r²SCAN run on RhLi4H4F (space group I4/m) finished: unit-cell volume (20 atoms) = 204.8 Å³
HSE06 run on Hg2CdMgSe4 (space group Pmm2) finished: conventional cell volume = 228.5 Å³, number of formula units Z = 1, volume per atom = 28.56 Å³
GGA-PBEsol run on CdSiAsP (space group I212121) finished: unit cell volume (Z = 4) = 355.5 Å³, volume per atom = 22.22 Å³
optB88-vdW run on rutile germanium dioxide finished: unit cell volume = 57.83 Å³, number of formula units Z = 2